compound & symmetry & case & theory & remark & defect formation enthalpy ΔH_f [eV] \\
\hline
TaNb14Sb & P4/mmm & neutral Nb vacancy (site 5 of 5), 32-atom cell, from the pure elements & r²SCAN+SOC & doubtful: it includes the strain energy of another functional's geometry & 2.7 \\
Sc4Pt2AuAg & R-3m & neutral Pt-on-Au antisite, 32-atom cell, from the pure elements & SevenNet-0 (machine-learned potential) & - & -0.8 \\
Zn3In2Ge3N8 & Cmm2 & neutral Zn-on-Ge antisite (site 1 of 2), 32-atom cell, from the pure elements & r2SCAN meta-GGA & - & 0.0 \\
SnGe13 & Cm & neutral Ge monovacancy (site 8 of 13), 42-site supercell, μ_Ge at the Ge-rich limit & r2SCAN meta-GGA & doubtful & 2.7 \\
Zr3NbN2 & Cmcm & neutral N monovacancy, at the N-rich extreme & r2SCAN meta-GGA & - & 3.8 \\
Hg3Zn2SeTe4 & Imm2 & neutral Zn vacancy (next to 4 Te), 30-atom cell, from the pure elements & PET-OMat-S (machine-learned potential) & - & 1.9 \\
TaNb5As2P4 & P1 & neutral Ta monovacancy, 48 atoms per supercell, pure elements as reference & r2SCAN meta-GGA & - & 4.5 \\
Cs2SnSe2S & C2/m & neutral Se monovacancy, Se-rich chemical potentials, position 4i, (x, y, z) = (0.39, 0, 0.59) & r²SCAN+rVV10 & - & 1.3 \\
EuMoO4F & P21/c & neutral O monovacancy, 4e site (0.5, 0.07, 0.66), under O-rich conditions & r2SCAN meta-GGA & - & -0.4 \\
In2PAs & P3m1 & neutral P vacancy (site 3 of 4), 48-atom cell, from the pure elements & r²SCAN+D3(BJ)-ATM & - & 2.9 \\
MgLa3Al2 & P-3m1 & neutral La monovacancy (next to 4 Al and 4 Mg), 48 atoms per supercell, pure elements as reference & HSE06 hybrid DFT & doubtful: it includes the strain energy of another functional's geometry & 1.6 \\
Zr3PdAu2Zn3 & P-62m & neutral Zn self-interstitial, 27 atoms per supercell, pure elements as reference & PET-OMAD-S (machine-learned potential) & - & 1.1 \\